Computed values

triclinic Hg2P2O7·2H2O [P-1], Ag_{Hg} center, site multiplicity 2, Wyckoff letter i, coordinates 0.19, 0.23, 0.02 / HSE06 / transition level above valence band (+1/0) 0.19 eV / transition level below conduction band (+1/0) 3.58 eV / transition level above valence band (0/-1) 1.69 eV / transition level below conduction band (0/-1) 2.09 eV
orthorhombic HfCu3S4 [Amm2] / r2SCAN / mean Bader basin volume (Cu) 13.1 Å³ / mean Bader basin volume (Hf) 12.3 Å³ / mean Bader basin volume (S) 22.9 Å³
rhombohedral Sc4SiBiTe2 [R-3m] / r2SCAN / bulk modulus 67 GPa
monoclinic InAg2Ca8 [Cm] / r2SCAN / field gradient Vzz (In) -7.90 ×10²¹ V/m² / field gradient's asymmetry (In) 0.49 / quadrupole coupling size (In) 147 MHz / highest NQR line (In) 24.1 MHz
monoclinic ZnRu2La8 [C2/m] / r2SCAN / magnetisation 0.051 T / spin polarisation at Fermi level -14 %
AgCu2MgO2(SeO4)2 [P1] / r²SCAN+U / mean Bader basin volume (Ag) 20.3 Å³ / mean Bader basin volume (Cu) 10.0 Å³ / mean Bader basin volume (Mg) 5.1 Å³ / mean Bader basin volume (Se) 8.4 Å³ / mean Bader basin volume (O) 15.2 Å³
orthorhombic Al2Sr3N4 [Pnna] / r2SCAN (remark: without LO-TO splitting) / highest zone-center phonon 729 cm⁻¹
orthorhombic Sn2SbSe3 [Immm], Mössbauer signal from 121Sb nuclei / r²SCAN+rVV10 / isomer shift against InSb (Sb) -6.12 mm/s / quadrupole coupling (Sb) 9.19 mm/s / field gradient Vzz (Sb) -21.0 ×10²¹ V/m² / field gradient's asymmetry (Sb) 0.77
rhombohedral HfRaF6 [R-3m] / r2SCAN / distance to the next valence band 0.25 eV
monoclinic lanthanum oxyorthosilicate [C2/c], at 300 kelvin / r2SCAN / lattice thermal conductivity within one 100 nm grain (a) 1.6 W/(m K) / lattice thermal conductivity within one 100 nm grain (b) 1.1 W/(m K) / lattice thermal conductivity within one 100 nm grain (c) 1.4 W/(m K)
monoclinic Ga2AuSr2 [C2/m] / r2SCAN / colour CIELAB (L*) 83 / colour CIELAB (a*) -5 / colour CIELAB (b*) 10 / colour CIELAB (C*) 11
orthorhombic Si3O2Cl8 [Pnma] / r²SCAN+rVV10 / energy above hull 12 meV/atom / cohesive energy 4.20 eV/atom / density 2.04 g/cm³
monoclinic Hg2As3Br [C2/c], holes / HSE06 + spin-orbit coupling / highest power factor over relaxation time (300 K) 16 ×10¹⁰ W/(m K² s) / highest power factor over relaxation time (600 K) 38 ×10¹⁰ W/(m K² s) / highest power factor over relaxation time (900 K) 53 ×10¹⁰ W/(m K² s)
wolframite-type MnMoO4 [P2/c] / r²SCAN+U / formation energy -2.1 eV per atom; vs lab value: MnMoO4 (C2/m): formation enthalpy -284.8 kcal/mol (298 K, solution calorimetry)
trigonal platinum ditelluride [P-3m1], +2.25% shear, axes [1-100] and [11-20] / HSE06 / lowest optical phonon at the zone centre (negative if imaginary) 112.5 cm⁻¹
orthorhombic SnAu2BaS4 [C2221], at 300 kelvin / r²SCAN+rVV10 / lattice thermal conductivity (a) 1.9 W/(m K) / lattice thermal conductivity (b) 0.83 W/(m K) / lattice thermal conductivity (c) 0.91 W/(m K)
tetragonal Ba4Cl3FAt4 [I-42m] / PET-MAD-S 1.6+D3(BJ) (machine-learned potential) / bulk modulus 23 GPa
Ba2InSnO6 [Fm-3m] / HSE06 / calculated band gap 0.0 eV
La6SbAs3Te2 [C2/m] / r²SCAN+rVV10 / states at the Fermi level 0.37 per eV per atom
cubic SnIrZrLi [F-43m] / r²SCAN+D3(BJ) / lowest optical phonon at the zone centre (negative if imaginary) 156.6 cm⁻¹ / mean electronic relative permittivity 15.52 / long-wavelength refractive index (mean over directions) 3.939 / birefringence (extraordinary less ordinary index) 0.000
two-layer LiSbO2 / r²SCAN+rVV10 / work of separation 0.274 J/m² / shear stiffness 7.2 GPa/nm / gap between the layers' outermost nuclei 3.473 Å
monoclinic Pd2Mg2Sc3 [C2/m] / r2SCAN / electrons per atom (filled shells, Sc 3d) 1.9 / band centre from the Fermi level (filled shells, Sc 3d) -1.71 eV / electrons per atom (filled shells, Pd 4d) 9.3 / band centre from the Fermi level (filled shells, Pd 4d) -3.83 eV
Ba3YRu2O9 [P63/mmc] / r2SCAN / percent change of axes for 1 percent of volume (a) 0.35 / percent change of axes for 1 percent of volume (c) 0.30
hexagonal InScS2 [P63/mmc] / MACE-MPA-0 (machine-learned potential) / lowest optical phonon at the zone centre (negative if imaginary) 33.38 cm⁻¹